Calculated properties

FeIr₅ in P6̄2m was studied in DFT (r2SCAN), where its cell volume equals 83.70 Å³ and its number of formula units Z equals 1.
Within r2SCAN+rVV10, MoNi2ZnP3 in Pm is found to have a unit-cell volume of 938.7 Å³ and a number of formula units Z of 10.